First-principles data

BErLa2O6 (C2/m) | DFT-PBE (remark: 4f moments left out) | total magnetic moment 0.00 μB per formula unit
weberite strontium pyroantimonate | hybrid DFT (HSE06) | total magnetic moment 0.00 μB per formula unit
Co4CuPt5 (Cm) | DFT-PBEsol (remark: another spin order may be lower) | total magnetic moment 8.90 μB per formula unit
BiBrCdO2 (Cmcm) | r²SCAN+rVV10 | total magnetic moment 0.00 μB per formula unit
Co2NiTi (P4/mmm) | DFT-PBEsol | total magnetic moment 1.68 μB per formula unit
MnRh6Sc5 (Immm) | DFT (r2SCAN) | total magnetic moment 4.59 μB per formula unit
CoF4Rb2 (I4/mmm) | hybrid DFT (HSE06) (remark: other calculations of this phase find no net moment) | total magnetic moment 3.00 μB per formula unit
Al2SiTe (I-42d) | hybrid DFT (HSE06) | total magnetic moment 0.00 μB per formula unit